Task: estimate the r2SCAN meta-GGA result for CaIr4Ga6 (space group I-42m).
Answer: formation energy relative to the convex hull 100 meV/atom, cohesive energy 4.81 eV/atom, electronic density of states at the Fermi level N(E<sub>F</sub>) 0.53 per eV per atom, unrenormalised electronic heat capacity coefficient 13.8 mJ/(mol K²), ρ 10.27 g/cc and DFT+SOC formation energy -0.473 eV/atom

Task: estimate the r2SCAN meta-GGA result for Gd<sub>2</sub>Al<sub>3</sub>Ge<sub>4</sub> (space group Cmce).
Answer: formation energy relative to the convex hull 45 meV/atom, cohesive energy 4.28 eV/atom, electronic density of states at the Fermi level N(E<sub>F</sub>) 0.27 per eV per atom, unrenormalised electronic heat capacity coefficient 5.58 mJ/(mol K²) and ρ 6.52 g/cc

Q: What does r2SCAN meta-GGA give for ScZrPd2 (space group Cmcm)?
A: The formation energy relative to the convex hull is 25 meV/atom, the cohesive energy is 5.25 eV/atom, the electronic density of states at the Fermi level N(E<sub>F</sub>) is 0.71 per eV per atom, the unrenormalised electronic heat capacity coefficient is 6.72 mJ/(mol K²) and the ρ is 7.86 g/cc.

Q: What does r2SCAN meta-GGA give for bulk Pt<sub>3</sub>Pb?
A: The volume change relative to the constituent elements is -11.0 %, the heat of formation is -45.6 kJ/mol, the decomposition energy (compound minus competing phases) is 13.2 kJ/mol, the modulus of elasticity is 134 GPa, the K is 192 GPa and the polycrystalline shear modulus is 49 GPa.